Simulation summary

According to r2SCAN+rVV10 with HSE06 band edges, Sb on Zn's site in CaZn2Sb2 (space group P-3m1) (remark: further charges may be stable) has a 0–0 transition energy for electron capture starting from charge state 0 of 0.26 eV, a dFC (electron capture, initial charge state 0) of 0.23 eV, an average phonon energy for electron capture in charge state 0 of 9 meV, a lower-bound Huang-Rhys factor for capture of an electron by the defect with charge 0 of 25.3 and a classical nonradiative multiphonon (NMP) barrier for electron capture in charge state 0 of 0.00 eV.
According to r2SCAN with HSE06 band edges, a B-site vacancy in Ca3SbBO3 (space group P63/mmc) (remark: further charges may be stable) has a 0–0 transition energy for electron capture starting from charge state -2 of 1.89 eV, a dFC (electron capture, initial charge state -2) of 0.73 eV, an average phonon energy for electron capture in charge state -2 of 55 meV, a lower-bound Huang-Rhys factor for capture of an electron by the defect with charge -2 of 13.2, a classical nonradiative multiphonon (NMP) barrier for electron capture in charge state -2 of 0.46 eV and an emission peak energy for radiative electron capture in charge state -2 of 1.16 eV.
According to r2SCAN with HSE06 band edges, a Cr substitutional on Ti in TiCaTeO6 (space group P312) has a ZPL (h⁺ capture at q = -1) of 2.73 eV, a reorganization energy for hole capture by the q = -1 defect of 1.01 eV, an average phonon energy ⟨ħω⟩ for hole trapping at a defect of charge -1 of 66 meV, a lower limit on the Huang–Rhys factor for hole capture by a center of charge -1 of 15.3, a crossing-point barrier for nonradiative multiphonon hole capture by the center in charge state -1 of 0.72 eV and a luminescence band maximum for radiative capture of a hole by the defect with charge -1 of 1.71 eV.
According to r2SCAN with HSE06 band edges, an O-site vacancy in ordered Mg0.75Zn0.25O (space group P-43m) (remark: further charges may be stable) has a 0–0 transition energy for electron capture starting from charge state +2 of 2.39 eV, a dFC (electron capture, initial charge state +2) of 1.07 eV, an average phonon energy for electron capture in charge state +2 of 41 meV, a lower-bound Huang-Rhys factor for capture of an electron by the defect with charge +2 of 26.4, a classical nonradiative multiphonon (NMP) barrier for electron capture in charge state +2 of 0.41 eV and an emission peak energy for radiative electron capture in charge state +2 of 1.32 eV.
According to r2SCAN+rVV10 with HSE06 band edges, interstitial Si in 2H-tungsten(IV) selenide (remark: further charges may be stable) has a ZPL (h⁺ capture at q = -1) of 0.77 eV, a reorganization energy for hole capture by the q = -1 defect of 0.51 eV, an average phonon energy ⟨ħω⟩ for hole trapping at a defect of charge -1 of 9 meV, a lower limit on the Huang–Rhys factor for hole capture by a center of charge -1 of 55.4 and a crossing-point barrier for nonradiative multiphonon hole capture by the center in charge state -1 of 0.03 eV.
At the r2SCAN+rVV10 with HSE06 band edges level, a Re substitutional on Mo in 2H-molybdenum(IV) selenide (remark: The perfect crystal gains by a distortion that a defect or a carrier set off in another calculation, so it is probably unstable at 0 K, and these numbers are for the undistorted form) shows a ZPL (h⁺ capture at q = 0) of 0.97 eV, a reorganization energy for hole capture by the q = 0 defect of 0.18 eV, an average phonon energy ⟨ħω⟩ for hole trapping at a defect of charge 0 of 19 meV, a lower limit on the Huang–Rhys factor for hole capture by a center of charge 0 of 9.4, a crossing-point barrier for nonradiative multiphonon hole capture by the center in charge state 0 of 0.85 eV and a luminescence band maximum for radiative capture of a hole by the defect with charge 0 of 0.79 eV.
According to r2SCAN+rVV10 with HSE06 band edges, a Bi-on-N antisite defect in BiCa2SrN (space group P4/mmm) has a 0–0 transition energy for electron capture starting from charge state +1 of 0.66 eV, a dFC (electron capture, initial charge state +1) of 0.17 eV, an emission peak energy for radiative electron capture in charge state +1 of 0.49 eV and a spectral width of the emission at room temperature (e⁻ capture, initial q = +1) of 0.22 eV.
According to r2SCAN with HSE06 band edges, a Pd-site vacancy in roterbärite (PdCuBiSe3) has a ZPL (h⁺ capture at q = +1) of 0.62 eV, a reorganization energy for hole capture by the q = +1 defect of 0.11 eV, an average phonon energy ⟨ħω⟩ for hole trapping at a defect of charge +1 of 12 meV, a lower limit on the Huang–Rhys factor for hole capture by a center of charge +1 of 9.2, a crossing-point barrier for nonradiative multiphonon hole capture by the center in charge state +1 of 0.61 eV and a luminescence band maximum for radiative capture of a hole by the defect with charge +1 of 0.51 eV.
At the r2SCAN+rVV10 with HSE06 band edges level, a F substitutional on S in PdGeSeS2 (space group C2/m) (4i site at (0.13, 0, 0.96)) shows a ZPL (h⁺ capture at q = 0) of 1.15 eV, a reorganization energy for hole capture by the q = 0 defect of 0.58 eV, an average phonon energy ⟨ħω⟩ for hole trapping at a defect of charge 0 of 21 meV, a lower limit on the Huang–Rhys factor for hole capture by a center of charge 0 of 28.0, a crossing-point barrier for nonradiative multiphonon hole capture by the center in charge state 0 of 0.14 eV and a luminescence band maximum for radiative capture of a hole by the defect with charge 0 of 0.57 eV.
According to r2SCAN with HSE06 band edges, a F-site vacancy in CsBF4 (cesium fluoborate) (space group Pnma) (on the 4c site with fractional coordinates (0.4, 0.25, 0.84)) has a ZPL (h⁺ capture at q = 0) of 6.97 eV, a reorganization energy for hole capture by the q = 0 defect of 3.03 eV, an average phonon energy ⟨ħω⟩ for hole trapping at a defect of charge 0 of 86 meV, a crossing-point barrier for nonradiative multiphonon hole capture by the center in charge state 0 of 1.28 eV, a luminescence band maximum for radiative capture of a hole by the defect with charge 0 of 3.94 eV and a PL band width W(300 K) for hole capture by the 0 state of 1.25 eV.
At the r2SCAN+rVV10 with HSE06 band edges level, Al on Hf's site in HfI4 (space group C2/c) shows a 0–0 transition energy for electron capture starting from charge state 0 of 1.99 eV, a dFC (electron capture, initial charge state 0) of 0.84 eV, an average phonon energy for electron capture in charge state 0 of 18 meV, a lower-bound Huang-Rhys factor for capture of an electron by the defect with charge 0 of 47.9, a classical nonradiative multiphonon (NMP) barrier for electron capture in charge state 0 of 0.39 eV and an emission peak energy for radiative electron capture in charge state 0 of 1.14 eV.
At the hybrid DFT (HSE06) level, a Nb substitutional on Al in corundum (aluminum(III) oxide) shows a ZPL (h⁺ capture at q = 0) of 4.55 eV, a reorganization energy for hole capture by the q = 0 defect of 1.12 eV, an average phonon energy ⟨ħω⟩ for hole trapping at a defect of charge 0 of 93 meV, a lower limit on the Huang–Rhys factor for hole capture by a center of charge 0 of 12.0, a crossing-point barrier for nonradiative multiphonon hole capture by the center in charge state 0 of 2.63 eV and a luminescence band maximum for radiative capture of a hole by the defect with charge 0 of 3.43 eV.
At the r2SCAN+rVV10 with HSE06 band edges level, Cl vacancy in InSb2S4Cl (space group C2/m) (remark: further charges may be stable) shows a ZPL (h⁺ capture at q = -1) of 1.85 eV, a reorganization energy for hole capture by the q = -1 defect of 0.99 eV, an average phonon energy ⟨ħω⟩ for hole trapping at a defect of charge -1 of 17 meV, a lower limit on the Huang–Rhys factor for hole capture by a center of charge -1 of 56.6, a crossing-point barrier for nonradiative multiphonon hole capture by the center in charge state -1 of 0.19 eV and a luminescence band maximum for radiative capture of a hole by the defect with charge -1 of 0.87 eV.
According to r2SCAN+rVV10 with HSE06 band edges, a C-site vacancy in C10H8Dy2N4O14S (space group C2/c) (Wyckoff position 8f (0.08, 0.48, 0.09)) has a ZPL (h⁺ capture at q = -1) of 3.29 eV, a reorganization energy for hole capture by the q = -1 defect of 0.87 eV, an average phonon energy ⟨ħω⟩ for hole trapping at a defect of charge -1 of 136 meV, a crossing-point barrier for nonradiative multiphonon hole capture by the center in charge state -1 of 1.68 eV, a luminescence band maximum for radiative capture of a hole by the defect with charge -1 of 2.42 eV and a PL band width W(300 K) for hole capture by the -1 state of 0.81 eV.
According to r2SCAN+rVV10 with HSE06 band edges, Se vacancy in Sb8Se3S9 (space group P-1) (site 2i at 0.27 0.3 0.29) (remark: further charges may be stable) has a 0–0 transition energy for electron capture starting from charge state +1 of 0.87 eV, a dFC (electron capture, initial charge state +1) of 0.62 eV, an average phonon energy for electron capture in charge state +1 of 14 meV, a lower-bound Huang-Rhys factor for capture of an electron by the defect with charge +1 of 44.9 and a classical nonradiative multiphonon (NMP) barrier for electron capture in charge state +1 of 0.03 eV.
At the r2SCAN+rVV10 with HSE06 band edges level, a Cd-site vacancy in AlCdSbTe (space group R3m) (remark: further charges may be stable) shows a 0–0 transition energy for electron capture starting from charge state -1 of 0.98 eV, a dFC (electron capture, initial charge state -1) of 0.43 eV, an average phonon energy for electron capture in charge state -1 of 21 meV, a lower-bound Huang-Rhys factor for capture of an electron by the defect with charge -1 of 21.1, a classical nonradiative multiphonon (NMP) barrier for electron capture in charge state -1 of 0.17 eV and an emission peak energy for radiative electron capture in charge state -1 of 0.54 eV.
At the r2SCAN with HSE06 band edges level, a Ga self-interstitial in Ga2S3 (digallium trisulfide) (space group Imm2) shows a 0–0 transition energy for electron capture starting from charge state +3 of 1.36 eV, a dFC (electron capture, initial charge state +3) of 0.45 eV, an average phonon energy for electron capture in charge state +3 of 23 meV, a lower-bound Huang-Rhys factor for capture of an electron by the defect with charge +3 of 19.0, a classical nonradiative multiphonon (NMP) barrier for electron capture in charge state +3 of 0.47 eV and an emission peak energy for radiative electron capture in charge state +3 of 0.91 eV.
At the r2SCAN with HSE06 band edges level, interstitial Cr in AlN (aluminium nitride) shows a ZPL (h⁺ capture at q = +1) of 2.91 eV, an average phonon energy ⟨ħω⟩ for hole trapping at a defect of charge +1 of 88 meV and a luminescence band maximum for radiative capture of a hole by the defect with charge +1 of 2.17 eV.
According to r2SCAN with HSE06 band edges, a Na substitutional on Sr in Sr(NO3)2 (strontium dinitrate) (space group Pa-3) (remark: further charges may be stable) has a 0–0 transition energy for electron capture starting from charge state 0 of 3.64 eV, a dFC (electron capture, initial charge state 0) of 0.93 eV, an average phonon energy for electron capture in charge state 0 of 76 meV, a classical nonradiative multiphonon (NMP) barrier for electron capture in charge state 0 of 1.99 eV, an emission peak energy for radiative electron capture in charge state 0 of 2.72 eV and a spectral width of the emission at room temperature (e⁻ capture, initial q = 0) of 0.66 eV.
At the r2SCAN with HSE06 band edges level, interstitial O in BaSr4Au2O8 (space group I4/mmm) shows a ZPL (h⁺ capture at q = -2) of 1.71 eV.
At the r2SCAN with HSE06 band edges level, a Cd substitutional on Cs in Cs2SO4 (cesium sulphate) (space group Pnma) (on the 4c site with fractional coordinates (0.33, 0.25, 0.91)) shows a 0–0 transition energy for electron capture starting from charge state +1 of 3.56 eV, a dFC (electron capture, initial charge state +1) of 2.44 eV, an emission peak energy for radiative electron capture in charge state +1 of 1.12 eV and a spectral width of the emission at room temperature (e⁻ capture, initial q = +1) of 0.90 eV.
According to r2SCAN+rVV10 with HSE06 band edges, a S-site vacancy in WSeS (tungsten sulfide selenide) (space group P-6m2) has a ZPL (h⁺ capture at q = -1) of 0.95 eV, a reorganization energy for hole capture by the q = -1 defect of 0.10 eV, an average phonon energy ⟨ħω⟩ for hole trapping at a defect of charge -1 of 21 meV, a lower limit on the Huang–Rhys factor for hole capture by a center of charge -1 of 4.7, a crossing-point barrier for nonradiative multiphonon hole capture by the center in charge state -1 of 1.89 eV and a luminescence band maximum for radiative capture of a hole by the defect with charge -1 of 0.86 eV.
According to r2SCAN+rVV10 with HSE06 band edges, a N substitutional on S in SrIn2S4 (strontium thioindate) (space group Fddd) (Wyckoff position 32h (0.01, 0.0, 0.16)) has a 0–0 transition energy for electron capture starting from charge state 0 of 2.03 eV, a dFC (electron capture, initial charge state 0) of 0.72 eV, an average phonon energy for electron capture in charge state 0 of 22 meV, a lower-bound Huang-Rhys factor for capture of an electron by the defect with charge 0 of 32.5, a classical nonradiative multiphonon (NMP) barrier for electron capture in charge state 0 of 0.60 eV and an emission peak energy for radiative electron capture in charge state 0 of 1.31 eV.
According to r2SCAN with HSE06 band edges, N on Si's site in orthorhombic BaSi2 (space group Pnma) (site 4c at 0.2 0.25 0.47) (remark: further charges may be stable) has a ZPL (h⁺ capture at q = -1) of 1.10 eV, a reorganization energy for hole capture by the q = -1 defect of 0.48 eV, a luminescence band maximum for radiative capture of a hole by the defect with charge -1 of 0.61 eV and a PL band width W(300 K) for hole capture by the -1 state of 0.38 eV.
According to r2SCAN with HSE06 band edges, an Al substitutional on Mg in MgCN2 (magnesium carbodiimide) (space group P63/mmc) (remark: further charges may be stable) has a ZPL (h⁺ capture at q = 0) of 3.45 eV, a reorganization energy for hole capture by the q = 0 defect of 2.16 eV, an average phonon energy ⟨ħω⟩ for hole trapping at a defect of charge 0 of 102 meV, a lower limit on the Huang–Rhys factor for hole capture by a center of charge 0 of 21.2, a crossing-point barrier for nonradiative multiphonon hole capture by the center in charge state 0 of 0.19 eV and a luminescence band maximum for radiative capture of a hole by the defect with charge 0 of 1.29 eV.
According to r2SCAN with HSE06 band edges, interstitial Sr in SrZr(PO4)2 (space group P-1) (remark: further charges may be stable) has a ZPL (h⁺ capture at q = +1) of 4.88 eV, a reorganization energy for hole capture by the q = +1 defect of 1.15 eV, an average phonon energy ⟨ħω⟩ for hole trapping at a defect of charge +1 of 74 meV, a crossing-point barrier for nonradiative multiphonon hole capture by the center in charge state +1 of 3.03 eV, a luminescence band maximum for radiative capture of a hole by the defect with charge +1 of 3.73 eV and a PL band width W(300 K) for hole capture by the +1 state of 0.73 eV.
According to r2SCAN with HSE06 band edges, a P-on-Cd antisite defect in chalcopyrite cadmium silicon diphosphide has a ZPL (h⁺ capture at q = 0) of 1.02 eV, a reorganization energy for hole capture by the q = 0 defect of 0.37 eV, an average phonon energy ⟨ħω⟩ for hole trapping at a defect of charge 0 of 25 meV, a lower limit on the Huang–Rhys factor for hole capture by a center of charge 0 of 15.1, a crossing-point barrier for nonradiative multiphonon hole capture by the center in charge state 0 of 0.28 eV and a luminescence band maximum for radiative capture of a hole by the defect with charge 0 of 0.64 eV.
At the r2SCAN+rVV10 with HSE06 band edges level, a P-site vacancy in InRb6P3S14 (space group C2/c) (Wyckoff position 4e at (0, 0.94, 0.25)) (remark: further charges may be stable) shows a 0–0 transition energy for electron capture starting from charge state 0 of 1.21 eV, a dFC (electron capture, initial charge state 0) of 0.73 eV, an average phonon energy for electron capture in charge state 0 of 33 meV, a lower-bound Huang-Rhys factor for capture of an electron by the defect with charge 0 of 22.1 and a classical nonradiative multiphonon (NMP) barrier for electron capture in charge state 0 of 0.08 eV.
At the r2SCAN with HSE06 band edges level, a S-site vacancy in chalcopyrite silver gallium disulfide (space group I-42d) shows a ZPL (h⁺ capture at q = -1) of 1.79 eV, a reorganization energy for hole capture by the q = -1 defect of 0.30 eV, an average phonon energy ⟨ħω⟩ for hole trapping at a defect of charge -1 of 28 meV, a lower limit on the Huang–Rhys factor for hole capture by a center of charge -1 of 10.5, a crossing-point barrier for nonradiative multiphonon hole capture by the center in charge state -1 of 1.87 eV and a luminescence band maximum for radiative capture of a hole by the defect with charge -1 of 1.49 eV.
At the r2SCAN with HSE06 band edges level, a Ge-site vacancy in Mg3CaGeN4 (space group Cm) shows a 0–0 transition energy for electron capture starting from charge state +2 of 1.34 eV, a dFC (electron capture, initial charge state +2) of 0.94 eV, an average phonon energy for electron capture in charge state +2 of 56 meV and a classical nonradiative multiphonon (NMP) barrier for electron capture in charge state +2 of 0.04 eV.
According to r2SCAN with HSE06 band edges, interstitial Mg in ferroelectric orthorhombic zirconium(IV) oxide (remark: further charges may be stable) has a ZPL (h⁺ capture at q = +1) of 4.56 eV, a reorganization energy for hole capture by the q = +1 defect of 1.09 eV, an average phonon energy ⟨ħω⟩ for hole trapping at a defect of charge +1 of 58 meV, a lower limit on the Huang–Rhys factor for hole capture by a center of charge +1 of 18.8, a crossing-point barrier for nonradiative multiphonon hole capture by the center in charge state +1 of 2.76 eV and a luminescence band maximum for radiative capture of a hole by the defect with charge +1 of 3.47 eV.
According to r2SCAN with HSE06 band edges, a Ta substitutional on Mo in scheelite-type barium molybdate(VI) (remark: further charges may be stable) has a 0–0 transition energy for electron capture starting from charge state 0 of 3.79 eV, a dFC (electron capture, initial charge state 0) of 1.02 eV, an average phonon energy for electron capture in charge state 0 of 51 meV, a lower-bound Huang-Rhys factor for capture of an electron by the defect with charge 0 of 20.1, a classical nonradiative multiphonon (NMP) barrier for electron capture in charge state 0 of 1.87 eV and an emission peak energy for radiative electron capture in charge state 0 of 2.76 eV.